## amorphous Ge12Te51Se37
r2SCAN+rVV10 results
remark: a learned potential made the glass
density ρ: 5.083 g/cm³
modulus of elasticity in tension: 17.764 GPa
mean number of nearest neighbours: 2.353
mean bond length ⟨d⟩: 2.593 Å
energy of formation from the elements: 0.005 eV atom⁻¹

## Co3 Ge2 Mn1 (P-3m1)
r2SCAN results
density ρ: 8.91 g/cm³
E_hull (compound itself excluded from the hull): 30 meV atom⁻¹
cohesive energy Ec: 4.37 eV atom⁻¹
density of states at the Fermi level: 0.28 per eV per atom

## Nb6NiAl (Pm-3)
r2SCAN results
density ρ: 7.92 g/cm³
E_hull (compound itself excluded from the hull): 59 meV atom⁻¹
cohesive energy Ec: 5.99 eV atom⁻¹
density of states at the Fermi level: 0.99 per eV per atom

## a-Si0.55Sr0.24Na0.21O1.45
r2SCAN+rVV10 results
remark: a learned potential made the glass
density ρ: 3.023 g/cm³
modulus of elasticity in tension: 59.357 GPa
avg. CN of cations: 4.913
mean bond length ⟨d⟩: 2.117 Å
energy of formation from the elements: -2.986 eV atom⁻¹

## Ir1 Ni3 Y2 (R-3m)
PBEsol results
density ρ: 9.80 g/cm³
E_hull (compound itself excluded from the hull): -12 meV atom⁻¹
density of states at the Fermi level: 1.09 per eV per atom

## Pb5Zr3Ti2O15 (Cmm2)
r2SCAN results
density ρ: 7.83 g/cm³

## Y4GaN5 (Pmn21)
r2SCAN results
density ρ: 5.85 g/cm³
E_hull (compound itself excluded from the hull): 36 meV atom⁻¹
cohesive energy Ec: 5.99 eV atom⁻¹

## sodium monouranate (P2/m)
r2SCAN+rVV10 results
density ρ: 5.47 g/cm³
E_hull (compound itself excluded from the hull): 42 meV atom⁻¹
cohesive energy Ec: 5.60 eV atom⁻¹
lab value: Na2UO4 (phase not stated): density 5.51 g/cm³